Computed values

| Compound | Space group | Functional | Result |
|---|---|---|---|
| Ni2CuAl | Pmmm | DFT (PBEsol) | unit-cell volume 44.85 Å³; number of atoms in the cell 4 |
| Tl2TiI2Cl4 | I4/mmm | r2SCAN+rVV10 | unit-cell volume (Z = 2) 535.7 Å³; volume per atom 29.76 Å³ |